Simulation summary

Ag1 Ir3 Ni1 (space group Cm, no. 8); PBEsol; volume: 13.9 Å³ per atom
CdIn4P4Se (space group R3m); TASK; calculated smallest direct gap: 1.545 eV
Ba8 H2 O1 Sb4 (space group I4/mmm, no. 139); HSE06; electronic permittivity: 7.72; refractive index: 2.78; birefringence: 0.070; reflectance below the gap: 0.222; electronic polarisability: 83.7 Å³ per formula unit
Cl5 Cs1 Cu1 Tl2 (space group I422, no. 97); r2SCAN+U+rVV10; net magnetic moment: 0.00 μB per atom